Calculated properties

HgPo (mercury polonide) (Pnnm, orthorhombic) by r2SCAN+rVV10 → volumetric mass density 9.58 g/cc, energy relative to the most stable decomposition products 15 meV per atom, density of states at the Fermi energy 0.02 per eV per atom; vs experiment: HgPo (halite type, Fm-3m): density = 11.1 g/cm³
Nb4W5 (P-3m1) by r²SCAN → volumetric mass density 14.25 g/cc, average nearest-neighbor distance 2.745 angstrom, lattice parameter a 4.554 angstrom, length of lattice vector c 8.372 angstrom, mean distance between the niobium site and the 14 closest atoms 2.976 angstrom
Mo2SiO5 (I41md), no spin by r²SCAN → volumetric mass density 5.04 g/cc, E_coh 5.76 eV per atom, density of states at the Fermi energy 0.261 per eV per atom
amorphous Ti75Ge15Pb10 oxide by r2SCAN+rVV10 (remark: a learned potential made the glass) → gravimetric density 4.514 g/cc, modulus of elasticity 93.697 GPa, ⟨CN_cation⟩ 5.505, average bond length 1.993 angstrom, formation energy -2.915 eV per atom
TaMoCN (Pmm2, orthorhombic) by r²SCAN → volumetric mass density 11.88 g/cc, energy relative to the most stable decomposition products 23 meV per atom, E_coh 7.23 eV per atom, density of states at the Fermi energy 0.08 per eV per atom
Mg₆CrVO₈ (P4/mmm, tetragonal) by r2SCAN+U → volumetric mass density 4.09 g/cc
Rb₂CuTaTe₄ (Fddd, orthorhombic) by r2SCAN+rVV10 → volumetric mass density 5.33 g/cc, energy relative to the most stable decomposition products 7 meV per atom, E_coh 3.76 eV per atom
RbSeO2F (P21/m) by r2SCAN+rVV10 → volumetric mass density 3.69 g/cc, energy relative to the most stable decomposition products -24 meV per atom, E_coh 3.71 eV per atom
amorphous Ge42Sb23Se35 by r2SCAN+rVV10 (remark: a learned potential made the glass) → specific mass 5.16 g/cc
PbGd8O13 (R-3m) by r²SCAN → volumetric mass density 8.68 g/cc, energy relative to the most stable decomposition products 51 meV per atom, E_coh 6.71 eV per atom
melt-quenched amorphous Zn₀.₄₈Sn₀.₃₅Ga₀.₁₇O₁.₄₃₅ by r2SCAN+rVV10 (remark: a learned potential made the glass) → specific mass 5.97 g/cc
NiC₈O₂N₆H₁₂S₂ (P2₁/c, monoclinic) by r2SCAN+rVV10 → volumetric mass density 1.65 g/cc, energy relative to the most stable decomposition products 319 meV per atom, E_coh 4.45 eV per atom
MnPd₂Co₃ (C2/m, monoclinic) by r²SCAN → volumetric mass density 9.359 g/cc, average nearest-neighbor distance 2.624 angstrom, lattice parameter a 8.430 angstrom, b-axis lattice constant 3.744 angstrom, length of lattice vector c 5.274 angstrom, β angle of the conventional unit cell 108.6 deg
Y₂Cu₂O₅ (P4₂/m, tetragonal) by r2SCAN+U → volumetric mass density 5.99 g/cc
CsMgAuSe₂ (Cmme, orthorhombic) by r²SCAN → volumetric mass density 5.626 g/cc, average nearest-neighbor distance 2.725 angstrom, lattice parameter a 6.588 angstrom, b-axis lattice constant 14.60 angstrom, length of lattice vector c 6.285 angstrom, mean distance between the selenium site and the 3 closest atoms 2.554 angstrom
CaMn₄O₈ (R3̄m, rhombohedral) by r2SCAN+U → volumetric mass density 3.87 g/cc